{"formula": "tetragonal RbAgC2", "sg": "P4/mmm", "xc": "r²SCAN", "unit cell volume (4 atoms) [Å³]": 106.9, "volume per atom [Å³]": 26.73}
{"formula": "tetragonal ZrHf2Al4", "sg": "I4/mmm", "xc": "rSCAN", "unit-cell volume (Z = 2) [Å³]": 264.5, "volume per atom [Å³]": 18.89}
{"formula": "Ge3Se4", "sg": "Pm", "xc": "r2SCAN+rVV10", "cell volume V [Å³]": 357.0, "number of formula units Z": 2}
{"formula": "monoclinic HfPtSe2Te2", "sg": "Pm", "xc": "PBE+D3(BJ)", "unit cell volume (6 atoms) [Å³]": 146.4, "volume per atom [Å³]": 24.40}
{"formula": "cubic MgLuCu2", "sg": "Fm-3m", "xc": "TM", "unit cell volume [Å³]": 267.2, "number of atoms in the cell": 16}
{"formula": "Y2CuAl3", "sg": "R-3m", "xc": "r²SCAN", "unit cell volume (hexagonal axes, 18 atoms) [Å³]": 346.7}
{"formula": "rhombohedral NaTlBr2", "sg": "R-3m", "xc": "r2SCAN+rVV10", "cell volume V (hexagonal axes, Z = 3) [Å³]": 365.9, "volume per atom [Å³]": 30.49}
{"formula": "orthorhombic SrTiO3", "sg": "Amm2", "xc": "SevenNet-l3i5+D3(BJ) (machine-learned potential)", "cell volume V (10 atoms) [Å³]": 120.4, "volume per atom [Å³]": 12.04}
{"formula": "V2CN", "sg": "Amm2", "xc": "HSE", "cell volume (24 atoms) [Å³]": 222.3}
{"formula": "trigonal CaAl2Ge2", "sg": "P-3m1", "xc": "r²SCAN", "unit-cell volume (5 atoms) [Å³]": 107.4, "volume per atom [Å³]": 21.48}
{"formula": "cubic LiCuSn", "sg": "F-43m", "xc": "r²SCAN", "unit-cell volume (12 atoms) [Å³]": 220.0}
{"formula": "triclinic Cu2CSe3", "sg": "P1", "xc": "r2SCAN+rVV10", "cell volume [Å³]": 694.4, "number of atoms in the cell": 36}
{"formula": "hexagonal Sr3ZnGa3Si2", "sg": "P-62m", "xc": "r²SCAN", "cell volume V [Å³]": 209.5, "number of formula units Z": 1}
{"formula": "orthorhombic Ta3Co2SiB2", "sg": "Cmcm", "xc": "GGA-PBE", "unit cell volume (32 atoms) [Å³]": 384.0}
{"formula": "A15 V3Sb", "sg": "Pm-3n", "xc": "PET-MAD-S 1.6 (machine-learned potential)", "volume of the conventional unit cell [Å³]": 118.0, "number of atoms in the cell": 8}
{"formula": "tetragonal GdAg2", "sg": "I4/mmm", "xc": "PET-OMATPES (a learned potential that was trained on r2SCAN), at its own relaxed structure and not DFT's", "unit cell volume (6 atoms) [Å³]": 130.6, "volume per atom [Å³]": 21.77}